Simulation summary

r²SCAN+U gives monoclinic Ag₂MnCl₆ [P2₁/c, #14] an energy above hull of 18 meV/atom, a states at Fermi level of 0.36 per eV per atom, an unenhanced Sommerfeld coefficient of 7.56 mJ/(mol K²) and a density of 3.67 g/cm³.